Computed values

Calculations on SrPtAl₃ (space group #42) with GGA-PBEsol yield a cell volume V (20 atoms) of 409.0 Å³.

Calculations on ThUBiN (space group #129) with r²SCAN yield a cell volume V (8 atoms) of 196.6 Å³.

With r2SCAN+D4, we obtain for MoO₃ (space group #107) a cell volume V of 127.9 Å³, a number of atoms in the cell of 8 and a volume per atom of 15.99 Å³.

Calculations on Mg₂Cd₃S₄Te (space group #160) with GGA-PBEsol yield a unit cell volume (hexagonal axes) of 772.7 Å³ and a number of formula units Z of 3.

With GGA-PBEsol, we obtain for K₂Pt (space group #225) (remark: doubtful: two programs disagree under PBEsol) a unit cell volume of 411.0 Å³ and a number of atoms in the cell of 12.

Calculations on CsLi₂Sb (space group #166) with AM05 yield a cell volume V (hexagonal axes) of 387.2 Å³ and a number of atoms in the cell of 12.

Calculations on ZnMn₂O₄ (space group #70) with r²SCAN yield a unit cell volume of 601.4 Å³ and a number of atoms in the cell of 56.

With PET-OMat-S (machine-learned potential), we obtain for Sc₂In₃BN₆ (space group #8) a cell volume (24 atoms) of 328.2 Å³ and a volume per atom of 13.67 Å³.

Calculations on SnTa2CGe2 (space group I-4m2) with LAK yield a cell volume (12 atoms) of 269.4 Å³.

Calculations on In₂AlAsSb₂ (space group #119) with WC yield a cell volume of 364.5 Å³ and a number of formula units Z of 2.

With r2SCAN+rVV10, we obtain for Zr₁₁Sn₂Te₃ (space group #22) a cell volume of 1430 Å³ and a number of atoms in the cell of 64.

With PET-OMat-S+D3(BJ) (machine-learned potential), we obtain for SrV₂P₄O₁₄ (space group #2) a volume of the conventional unit cell of 261.8 Å³ and a number of formula units Z of 1.

Calculations on YInW₂O₈ (space group #164) with HSE yield a conventional cell volume (Z = 1) of 240.1 Å³ and a volume per atom of 20.01 Å³.

With MACE-MPA-0 (machine-learned potential), we obtain for PbCdSnH2 (space group P3m1) a unit cell volume (Z = 1) of 99.53 Å³.

With r2SCAN+rVV10, we obtain for La2CCl2 (space group R-3m) a conventional cell volume (hexagonal axes) of 390.8 Å³ and a number of formula units Z of 3.

With PET-OMat-S (machine-learned potential), we obtain for Nb2Cr3C2 (space group C2/m) a unit cell volume of 155.9 Å³ and a number of formula units Z of 2.

With r2SCAN+rVV10, we obtain for Cs2TlBiBr6 (space group P4/m) a volume of the conventional unit cell of 401.5 Å³, a number of formula units Z of 1 and a volume per atom of 40.15 Å³.

With r²SCAN, we obtain for GeBi2S2Te2 (space group Pmm2) a volume of the unit cell of 439.6 Å³ and a number of atoms in the cell of 14.

Calculations on Au₂ZnSnS₄ (space group #82) with r²SCAN yield a unit cell volume of 360.6 Å³, a number of formula units Z of 2 and a volume per atom of 22.54 Å³.

With optB88-vdW, we obtain for Li₂TlAsI₆ (space group #148) a unit cell volume (hexagonal axes, 30 atoms) of 1131 Å³ and a volume per atom of 37.70 Å³.

With r2SCAN+U, we obtain for BaY₂NiO₅ (space group #71) a volume of the conventional unit cell (18 atoms) of 246.6 Å³.

Calculations on SnTiVN₄ (space group #36) with HISS yield a unit cell volume of 277.9 Å³ and a number of atoms in the cell of 28.

With r2SCAN+rVV10, we obtain for Cs₃AsBr₆ (space group #14) a cell volume V (Z = 2) of 801.6 Å³.

Calculations on Ca₂HfTaN₄ (space group #10) with MACE-MPA-0 (machine-learned potential) yield a volume of the unit cell of 101.3 Å³ and a number of atoms in the cell of 8.